Simulation summary

orthorhombic MnInO₄B (space group #62) / r2SCAN+U / cell volume V (Z = 4): 315.6 Å³
orthorhombic Zr₃SnP (zirconium tin phosphide) (space group #63) / r²SCAN / cell volume V (Z = 4): 429.8 Å³
tetragonal K₂TeBr₆ (space group #128) / r2SCAN+rVV10 / cell volume V (18 atoms): 591.1 Å³ / volume per atom: 32.84 Å³
tetragonal Tb-Mn-Al compound Tb₂MnAl₁₂ (space group #125) / PBE / cell volume V (30 atoms): 572.7 Å³